First-principles data

Formula  Symmetry  Case  Method  Isotropic average of the lattice thermal conductivity κ_l at 300 K from MLP-based BTE calculations [W m-1 K-1]  Lattice thermal conductivity along the most conductive direction at 300 K from the Boltzmann transport equation with a machine-learned potential [W m-1 K-1]  min. principal κ_L (300 K, BTE, MLIP) [W m-1 K-1]  κ_L anisotropy (max/min) at 300 K from the phonon BTE with an ML potential  Average lattice thermal conductivity without isotope scattering at 300 K from the Boltzmann transport equation with a machine-learned interatomic potential [W m-1 K-1]  Mean relative phonon linewidth at 300 K (BTE, machine-learning potential) [%]
aluminium antimonate  I4_1md  temperature: 300  Boltzmann equation in PET-MAD, on a structure that the potential relaxed and DFT didn't  27.08  32.38  24.43  1.33  27.29  0.77
YBO3  C2/c  temperature: 300, grain: 20  Boltzmann equation in PET-MAD, on a structure that the potential relaxed and DFT didn't  6.38  7.28  5.79  1.26  6.39  1.72
KNaTaNbO4  P3m1  temperature: 300  Boltzmann equation in PET-MAD, on a structure that the potential relaxed and DFT didn't  23.74  33.40  4.41  7.57  24.04  0.83
HfZr2GeO8  I-4  temperature: 300  Boltzmann equation in PET-MAD, on a structure that the potential relaxed and DFT didn't  3.21  3.71  2.21  1.68  3.22  2.66
Tl2BaTe2  R-3m  temperature: 300  Boltzmann equation in PET-MAD, on a structure that the potential relaxed and DFT didn't  0.62  0.67  0.53  1.27  0.62  4.60
ZrSeS  P3m1  temperature: 300  Boltzmann equation in PET-MAD, on a structure that the potential relaxed and DFT didn't  7.25  10.44  0.89  11.70  7.37  3.32
ZnTeO4  P2/c  temperature: 300  Boltzmann equation in PET-OMat, on a structure that the potential relaxed and DFT didn't  3.81  5.20  3.04  1.71  3.85  2.34
TaSbO5  C2  temperature: 300  Boltzmann equation in PET-MAD, on a structure that the potential relaxed and DFT didn't  11.89  15.43  8.11  1.90  11.91  1.10
ZrSnO4  P2/c  temperature: 300, grain: 20  Boltzmann equation in PET-MAD, on a structure that the potential relaxed and DFT didn't  11.86  13.89  9.27  1.50  12.06  1.34
Ca3Fe2N4  C2/c  temperature: 300  Boltzmann equation in PET-OMat, on a structure that the potential relaxed and DFT didn't  4.83  5.25  4.30  1.22  4.85  2.40